Computed values

DFT-r2SCAN run on In₂La₃Rh₄ in #12 finished: reflectivity (450 nm) = 51 %, reflectivity (550 nm) = 52 %, reflectivity (633 nm) = 52 %, reflectivity (650 nm) = 53 %
DFT-r2SCAN run on MoP₂Ti in #44 finished: reflectivity (450 nm) = 48 %, reflectivity (550 nm) = 54 %, reflectivity (633 nm) = 54 %, reflectivity (650 nm) = 54 %
DFT-r2SCAN run on Mg₂NiY in #63 finished: reflectivity (450 nm) = 69 %, reflectivity (550 nm) = 64 %, reflectivity (633 nm) = 61 %, reflectivity (650 nm) = 60 %
DFT-r2SCAN run on Cs₇O in #187 finished: reflectivity (450 nm) = 5 %, reflectivity (550 nm) = 16 %, reflectivity (633 nm) = 37 %, reflectivity (650 nm) = 45 %
DFT-r2SCAN run on La2Ir5AlB2 in P4/mbm finished: reflectivity (450 nm) = 44 %, reflectivity (550 nm) = 47 %, reflectivity (633 nm) = 48 %, reflectivity (650 nm) = 48 %
DFT-r2SCAN run on Pt2AuAl in P4/mmm finished: reflectivity (450 nm) = 57 %, reflectivity (550 nm) = 64 %, reflectivity (633 nm) = 67 %, reflectivity (650 nm) = 67 %
DFT-r2SCAN run on CoAgZn6 in P4/mmm finished: reflectivity (450 nm) = 66 %, reflectivity (550 nm) = 67 %, reflectivity (633 nm) = 67 %, reflectivity (650 nm) = 67 %
DFT-r2SCAN run on Au₄Cu₅Zn in #12 finished: reflectivity (450 nm) = 49 %, reflectivity (550 nm) = 63 %, reflectivity (633 nm) = 76 %, reflectivity (650 nm) = 80 %
DFT-r2SCAN run on La₂Pd₂Zn₁₅ in #166 finished: reflectivity (450 nm) = 60 %, reflectivity (550 nm) = 65 %, reflectivity (633 nm) = 64 %, reflectivity (650 nm) = 64 %
DFT-r2SCAN run on Ag₅S₆Sb in #12 finished: reflectivity (450 nm) = 22 %, reflectivity (550 nm) = 20 %, reflectivity (633 nm) = 27 %, reflectivity (650 nm) = 32 %
DFT-r2SCAN run on Ca₂IrRh₃Si₄ in #115 finished: reflectivity (450 nm) = 46 %, reflectivity (550 nm) = 57 %, reflectivity (633 nm) = 60 %, reflectivity (650 nm) = 60 %
DFT-r2SCAN run on AsFRhSr in #129 finished: reflectivity (450 nm) = 30 %, reflectivity (550 nm) = 38 %, reflectivity (633 nm) = 28 %, reflectivity (650 nm) = 26 %
DFT-r2SCAN run on Au₂Pd₅Ta in #139 finished: reflectivity (450 nm) = 60 %, reflectivity (550 nm) = 63 %, reflectivity (633 nm) = 65 %, reflectivity (650 nm) = 65 %
DFT-r2SCAN run on Pd₆Si₄Sr in #187 finished: reflectivity (450 nm) = 43 %, reflectivity (550 nm) = 46 %, reflectivity (633 nm) = 51 %, reflectivity (650 nm) = 53 %
DFT-r2SCAN run on Cu₁₂Ge₃Zn in #123 finished: reflectivity (450 nm) = 46 %, reflectivity (550 nm) = 74 %, reflectivity (633 nm) = 85 %, reflectivity (650 nm) = 86 %
DFT-r2SCAN run on Mg6PtAg5 in Cmmm finished: reflectivity (450 nm) = 77 %, reflectivity (550 nm) = 72 %, reflectivity (633 nm) = 73 %, reflectivity (650 nm) = 73 %
DFT-r2SCAN run on Pt4Cu in R-3m finished: reflectivity (450 nm) = 68 %, reflectivity (550 nm) = 74 %, reflectivity (633 nm) = 75 %, reflectivity (650 nm) = 75 %
DFT-r2SCAN run on AgBa₂Zn₅ in #63 finished: reflectivity (450 nm) = 53 %, reflectivity (550 nm) = 66 %, reflectivity (633 nm) = 68 %, reflectivity (650 nm) = 69 %
DFT-r2SCAN run on Co2PdTe4 in Fd-3m finished: reflectivity (450 nm) = 47 %, reflectivity (550 nm) = 49 %, reflectivity (633 nm) = 48 %, reflectivity (650 nm) = 48 %
DFT-r2SCAN run on La2NiGe in Pnma finished: reflectivity (450 nm) = 48 %, reflectivity (550 nm) = 49 %, reflectivity (633 nm) = 52 %, reflectivity (650 nm) = 52 %
DFT-r2SCAN run on Rh₂SbSi in #31 finished: reflectivity (450 nm) = 49 %, reflectivity (550 nm) = 49 %, reflectivity (633 nm) = 50 %, reflectivity (650 nm) = 50 %
DFT-r2SCAN run on Ga₂Ir₂MgSr in #164 finished: reflectivity (450 nm) = 52 %, reflectivity (550 nm) = 54 %, reflectivity (633 nm) = 57 %, reflectivity (650 nm) = 59 %
DFT-r2SCAN run on Ca2Ga5Sn in Cmcm finished: reflectivity (450 nm) = 63 %, reflectivity (550 nm) = 60 %, reflectivity (633 nm) = 59 %, reflectivity (650 nm) = 60 %
DFT-r2SCAN run on Mg₄Y in #87 finished: reflectivity (450 nm) = 63 %, reflectivity (550 nm) = 65 %, reflectivity (633 nm) = 62 %, reflectivity (650 nm) = 62 %